tetragonal silver indium diselenide by HISS -> unit cell volume 445.7 Å³, number of formula units Z 4
Ir<sub>2</sub>PdSi<sub>2</sub> in P4/mbm by r2SCAN meta-GGA -> unit cell volume 137.4 Å³, number of formula units Z 2
FePb<sub>4</sub> in P4/mcc by r2SCAN meta-GGA (remark: doubtful) -> unit cell volume (10 atoms) 275.5 Å³
tantalum digermanide (TaGe<sub>2</sub>) in P6<sub>2</sub>22 by r2SCAN+rVV10 -> unit cell volume 143.0 Å³, number of formula units Z 3
SiGe<sub>3</sub> in P-4m2 by Tersoff (force field) -> unit cell volume 87.74 Å³, number of formula units Z 1
FeCo<sub>2</sub> in I4/mmm by DFT (PBEsol) -> unit cell volume (Z = 2) 63.97 Å³
Nb<sub>2</sub>Au<sub>3</sub> in Fmmm by DFT (PBEsol) -> unit cell volume (20 atoms) 339.9 Å³
gypsum (CaSO<sub>4</sub>·2H<sub>2</sub>O) by r2SCAN+rVV10 -> unit cell volume 478.6 Å³, number of atoms in the cell 48, volume per atom 9.970 Å³
Mg<sub>5</sub>Pt<sub>4</sub>Zn<sub>4</sub> in I4/m by r2SCAN meta-GGA -> unit cell volume 435.8 Å³, number of atoms in the cell 26
rock-salt hafnium monocarbide in Fm-3m by PET-OMAD-S (machine-learned potential) -> unit cell volume (Z = 4) 97.98 Å³, volume per atom 12.25 Å³
ScMgGa in P-62m by r2SCAN meta-GGA -> unit cell volume (9 atoms) 185.1 Å³
ZrPt<sub>2</sub>In in P4<sub>2</sub>/mmc by SevenNet-0 (machine-learned potential) (remark: doubtful: it relaxed to a cell whose proportions differ from the given one's by over 8%) -> unit cell volume 297.5 Å³, number of atoms in the cell 16
Hf8GaN4 in I4/m by r2SCAN meta-GGA -> unit cell volume 399.3 Å³, number of formula units Z 2, volume per atom 15.36 Å³
cubic perovskite cesium lead trichloride by r2SCAN0 -> unit cell volume 182.3 Å³, number of atoms in the cell 5
ZrIr<sub>5</sub>P in P4/mmm by vdW-DF3-opt2 -> unit cell volume (7 atoms) 105.6 Å³
Mg<sub>2</sub>In<sub>7</sub> in P-31m by r2SCAN meta-GGA -> unit cell volume (9 atoms) 223.7 Å³